We ran PBE on CuRu3 (R-3m) and found that its unit cell volume (hexagonal axes) is 164.1 Å³ and its number of formula units Z is 3. When B20 CoSi (P213) is calculated with GFN1-xTB (tight binding), the volume of the unit cell (Z = 4) is 91.88 Å³ and the volume per atom is 11.48 Å³. We ran r2SCANh on tetragonal Li5Sc4NbRh4CdSn5 (I-4) and found that its cell volume (40 atoms) is 674.0 Å³ and its volume per atom is 16.85 Å³. When trigonal MnFe6In3GaTiO18 (P3) is calculated with r2SCAN+U, the cell volume (30 atoms) is 324.9 Å³. We ran r2SCAN+U on Ni3TiO5 (P-1) and found that its unit cell volume (36 atoms) is 361.1 Å³. When monoclinic EuPO4 (P21/c) is calculated with PBEsol, the cell volume (Z = 4) is 283.7 Å³ and the volume per atom is 11.82 Å³. When orthorhombic Sc5Si6 (Cmmm) is calculated with r2SCAN+rVV10, the unit-cell volume (22 atoms) is 388.3 Å³. We ran r2SCAN+rVV10 on cubic HgCd3Se4 (P-43m) and found that its unit cell volume is 228.3 Å³ and its number of formula units Z is 1. We ran rev-vdW-DF2 on SbMnSe3 (C2/m) and found that its unit cell volume (20 atoms) is 480.1 Å³. We ran r2SCAN+U on orthorhombic LiTi2F6 (F222) and found that its unit cell volume (72 atoms) is 1014 Å³. When Mg2AlIn3Te8 (C2) is calculated with PBEsol, the unit-cell volume is 947.4 Å³ and the number of formula units Z is 2. We ran r2SCAN+rVV10 on monoclinic Cs3CeEr2S6 (C2/m) and found that its unit cell volume is 698.4 Å³, its number of formula units Z is 2 and its volume per atom is 29.10 Å³.